Computed values

When RbAg<sub>2</sub>BiBr<sub>6</sub> (No. 146) is calculated with r2SCAN+rVV10, the calculated band gap is 2.35 eV.
We ran GW (G0W0@HSE06) on CuGaSnSe<sub>4</sub> (No. 82) and found that its calculated band gap is 1.71 eV. In the lab, CuGaSnSe4 (tetragonal) shows a band gap of 1.42 eV.
When Ba<sub>2</sub>AuZn (No. 38) is calculated with r2SCAN meta-GGA, the formation energy is -0.48 eV per atom.
We ran r2SCAN+rVV10 with HSE06 band edges on Mg<sub>La</sub> in La<sub>3</sub>Cu<sub>3</sub>Bi<sub>4</sub> (No. 220) (in the growth regime where the defect forms most readily) and found that its formation energy with Fermi level at valence band top (charge 0) is 1.27 eV and its formation energy with Fermi level at valence band top (charge -1) is 1.28 eV.
When Cs2GaBSe4 (C2) is calculated with r2SCAN+rVV10, the formation energy is -0.95 eV per atom.
When a random alloy of AgGaTe1.25S0.75 (I-42d) is calculated with r2SCAN+rVV10, the volume is 26.4 Å³ per atom.
We ran r2SCAN meta-GGA on the (101) surface of Ba2RhN2 (I4/mmm) (ending in Ba over N) and found that its tensile surface stress averaged over directions is 1.0 N/m.
We ran HSE06 hybrid DFT on NiHf<sub>11</sub>O<sub>24</sub> (No. 2) and found that its calculated band gap is 1.94 eV.
When neutral V<sub>In</sub> in La<sub>3</sub>IrIn<sub>3</sub>Sn<sub>2</sub> (No. 157) (vs. pure elements, 27 atoms/cell) is calculated with PET-OMat-S (machine-learned potential), the formation energy is 1.18 eV.
When CoPd<sub>3</sub>Zn<sub>4</sub> (No. 123) is calculated with r2SCAN meta-GGA, the mean Bader charge (Co) is -0.03 e, the mean Bader charge (Pd) is -0.48 e and the mean Bader charge (Zn) is 0.36 e.
We ran r2SCAN with HSE06 band edges on Sn<sub>In</sub> in ordered In<sub>1.5</sub>Al<sub>0.5</sub>O<sub>3</sub> (No. 148) (in the growth regime where the defect forms most readily) (remark: further charges may be stable) and found that its formation energy with Fermi level in mid gap is -1.22 eV.
We ran r2SCAN meta-GGA on Y5AuAl4 (P4/mmm) (remark: metallic, and in good metals electrons carry most of the heat) and found that its bulk over shear modulus is 1.98, its longitudinal sound speed is 4.71 km/s, its transverse sound speed is 2.59 km/s, its mean sound speed is 2.89 km/s, its Debye temperature is 300 K and its minimum lattice thermal conductivity is 0.67 W/(m K).
We ran r2SCAN meta-GGA on the Te<sub>Sb</sub>–Si<sub>Sb</sub> center in zinc-blende gallium(III) antimonide and found that its lowest energy found relative to the nearest pair (charge 0, 6.13 Å apart) is 0.06 eV.
We ran r2SCAN with HSE06 band edges on V<sub>Hf</sub> in HfSnO<sub>4</sub> (No. 65) (in the growth regime where the defect forms most readily) and found that its formation energy with Fermi level at valence band top (charge +3) is 6.05 eV, its formation energy with Fermi level at valence band top (charge +1) is 7.50 eV, its formation energy with Fermi level at valence band top (charge 0) is 8.77 eV, its formation energy with Fermi level at valence band top (charge -1) is 10.17 eV, its formation energy with Fermi level at valence band top (charge -3) is 13.22 eV and its formation energy with Fermi level at valence band top (charge -4) is 15.41 eV.
When Pt<sub>5</sub>Ga<sub>3</sub>/4H-SiC(000-1) is calculated with r2SCAN with HSE06 band edges (remark: this method failed its lab check), the electron barrier is 1.00 eV and the hole barrier is 2.14 eV.
When La<sub>10</sub>Se<sub>19</sub> (No. 86) is calculated with r2SCAN+rVV10, the bulk modulus is 70 GPa.
When Pb<sub>2</sub>Ge(SeO<sub>3</sub>)<sub>4</sub> (No. 14) is calculated with r2SCAN meta-GGA, the rms displacement at 298 K (Se, a) is 0.086 Å, the rms displacement at 298 K (Se, b) is 0.096 Å, the rms displacement at 298 K (Se, c) is 0.089 Å, the rms displacement at 298 K (O, a) is 0.108 Å, the rms displacement at 298 K (O, b) is 0.118 Å and the rms displacement at 298 K (O, c) is 0.108 Å.
We ran r2SCAN+rVV10 on La<sub>5</sub>Te<sub>7</sub>(-112) (No. 2) and found that its surface energy is 0.47 J/m².
We ran r2SCAN meta-GGA on strontium niobium oxynitride (No. 46) and found that its largest electrons' part of the Pockels coefficient is 2.08 pm/V.
We ran SevenNet-0 (machine-learned potential) on LiSnP (No. 166) and found that its shear modulus (Hill average) is 19.95 GPa, its Young's modulus (Hill average) is 51.59 GPa, its elastic constant C11 is 84.07 GPa, its elastic constant C12 is 34.17 GPa, its elastic constant C13 is 19.53 GPa and its elastic constant C33 is 65.57 GPa.
We ran r2SCAN meta-GGA on CaPt<sub>3</sub>P (No. 107) and found that its width of hyperbolic range is 0.00 eV and its mean interband ε2 from 800 to 2500 nm is 27.
When Cu vacancy in CuInSeS (Cc) (in the growth that favours it most) is calculated with r2SCAN with HSE06 band edges, the formation energy with Fermi level at valence band top (charge 0) is 0.71 eV and the formation energy with Fermi level at valence band top (charge -1) is 0.76 eV.
When Cs<sub>2</sub>CaMgCl<sub>6</sub> (No. 225) is calculated with r2SCAN+rVV10, the formation energy is -2.52 eV per atom.
When MgHg<sub>4</sub>S<sub>2</sub>Se<sub>3</sub> (No. 160) ((0001) in-plane biaxial strain of -0.75%) is calculated with r2SCAN meta-GGA, the strain normal to the (0001) plane is 0.678 %.